Simulation summary

ordered Mg2Zn1.5Hg0.5La [Amm2] was studied in DFT (PBEsol), where its conventional cell volume equals 458.5 Å³, its number of atoms in the cell equals 20 and its volume per atom equals 22.93 Å³.

Within MACE-MPA-0 (machine-learned potential), MgB2SiO6 [R-3] is found to have a cell volume (hexagonal axes) of 255.7 Å³ and a number of formula units Z of 3.

chalcopyrite ZnSiAs2 [I-42d] was studied in DFT (r2SCAN), where its conventional cell volume equals 343.0 Å³ and its number of formula units Z equals 4.

Within r2SCAN+rVV10, Cd7Si3Se13 [R3] is found to have a volume of the unit cell (hexagonal axes) of 3834 Å³ and a number of formula units Z of 6.

NdScNi [Pnma] was studied in BEEF-vdW, where its volume of the conventional unit cell (12 atoms) equals 270.7 Å³ and its volume per atom equals 22.56 Å³.

Within r2SCAN+D3, Re3B [Cmcm] is found to have a unit cell volume of 195.2 Å³ and a number of formula units Z of 4.

Zn4Cu4La3 [Immm] was studied in DFT (r2SCAN), where its volume of the conventional unit cell equals 429.2 Å³, its number of formula units Z equals 2 and its volume per atom equals 19.51 Å³.

Within DFT (PBE), NiRhMnGe [F-43m] is found to have a unit cell volume (16 atoms) of 212.0 Å³ and a volume per atom of 13.25 Å³.

LiO [C2/m] was studied in DFT (PBEsol), where its volume of the conventional unit cell equals 70.46 Å³ and its number of atoms in the cell equals 8.

Within DFT (PBEsol), Ga2InAl2As5 [Cm] is found to have a unit cell volume of 474.8 Å³, a number of formula units Z of 2 and a volume per atom of 23.74 Å³.

Ir5WTi3Ta3 [Cmm2] was studied in DFT (r2SCAN), where its unit cell volume equals 372.3 Å³, its number of formula units Z equals 2 and its volume per atom equals 15.51 Å³.

Within WC, Zn2Sr3Ba3 [Immm] is found to have a unit cell volume of 621.8 Å³ and a number of formula units Z of 2.

TaAgCl7 [C2/m] was studied in r2SCAN+rVV10, where its volume of the conventional unit cell equals 976.3 Å³ and its number of atoms in the cell equals 36.

Within PET-OMAD-S (machine-learned potential), ZnCd3Mg2S6 [C222] is found to have a conventional cell volume (Z = 2) of 551.8 Å³.

InAl5N6 [P3m1] was studied in DFT (PBEsol), where its unit-cell volume (12 atoms) equals 134.9 Å³.

Mo5W6V [Immm] was studied in DFT (r2SCAN), where its conventional cell volume equals 373.2 Å³, its number of atoms in the cell equals 24 and its volume per atom equals 15.55 Å³.

Within DFT (LDA), L12 Rh3Ta is found to have a volume of the unit cell of 55.94 Å³ and a number of formula units Z of 1.

Cu2GeO3 [P63/m] was studied in DFT (r2SCAN), where its cell volume V equals 495.7 Å³ and its number of atoms in the cell equals 36.

Within DFT (r2SCAN), V4CN3 [P2/m] is found to have a unit cell volume (8 atoms) of 68.51 Å³ and a volume per atom of 8.563 Å³.

PtSnS3Te [Pm] was studied in PET-OMat-S+D3(BJ) (machine-learned potential) (remark: doubtful: it relaxed to a cell whose proportions differ from the given one's by over 8%), where its cell volume equals 131.3 Å³ and its number of atoms in the cell equals 6.

MgBa2F6 [Fm-3m] was studied in r2SCAN0, where its cell volume V equals 524.9 Å³ and its number of atoms in the cell equals 36.

tetragonal zirconia was studied in LAK, where its unit cell volume equals 69.99 Å³ and its number of formula units Z equals 2.

CoTi5Sb9 [P4/n] was studied in DFT (PBE), where its unit cell volume (Z = 2) equals 632.7 Å³.

Sr5Ga2F16 [Ccce] was studied in DFT (r2SCAN), where its cell volume V equals 1352 Å³ and its number of formula units Z equals 4.

MgYAuAg [F-43m] was studied in DFT (LDA), where its cell volume V (16 atoms) equals 311.0 Å³.

Within PET-OMat-S (machine-learned potential), AlCo2Mo [Fm-3m] is found to have a cell volume of 203.8 Å³ and a number of atoms in the cell of 16.

Within DFT (r2SCAN), Pb3Yb [Pm-3m] is found to have a unit cell volume (Z = 1) of 115.3 Å³ and a volume per atom of 28.84 Å³.

Within DFT (r2SCAN), ZrCu2Tl2Se4 [C2/m] is found to have a volume of the unit cell (18 atoms) of 425.5 Å³.

NaK3OBr2 [I4mm] was studied in MACE-MPA-0 (machine-learned potential), where its volume of the conventional unit cell (14 atoms) equals 427.4 Å³.

TlAgTe [Pnma] was studied in r2SCAN+rVV10, where its cell volume V (Z = 4) equals 332.3 Å³.

ordered In0.5Ga0.5BO3 [P312] was studied in r2SCAN+rVV10, where its cell volume V equals 95.80 Å³ and its number of atoms in the cell equals 10.

ordered Ge0.75Sn0.25C [P-6m2] was studied in rev-vdW-DF2, where its unit cell volume (8 atoms) equals 135.5 Å³.